{"compound": "L12 NbZn3", "space_group": "Pm-3m", "method": "DFT-PBEsol", "unit cell volume (Z = 1) [Å³]": 58.45}
{"compound": "Ti₆IrCu", "space_group": "I4/mmm, No. 139", "method": "DFT-r2SCAN", "unit cell volume [Å³]": 254.1, "number of atoms in the cell": 16, "volume per atom [Å³]": 15.88}
{"compound": "Li₂Ga₂Se₃S", "space_group": "C2, No. 5", "method": "SevenNet-l3i5+D3(BJ) (machine-learned potential)", "volume of the unit cell [Å³]": 349.8, "number of formula units Z": 2}
{"compound": "Fe₇RhN₂", "space_group": "Fm-3m, No. 225", "method": "DFT-r2SCAN", "unit cell volume (Z = 4) [Å³]": 443.6}